Simulation summary

According to DFT (r2SCAN), Pd5Si2 (111) [C2/c] (remark: on (111), O next to Si, H to Pd) has an energy barrier for H2O dissociation from the molecularly adsorbed state (r²SCAN) of 0.98 eV, a dissociative adsorption barrier of gas-phase H2O (r2SCAN) of 0.44 eV, an E_ads(dissociated H2O, adjacent fragments, r2SCAN) of -0.79 eV and an energy of the H2O dissociation transition state with the r2SCAN functional of 0.444 eV.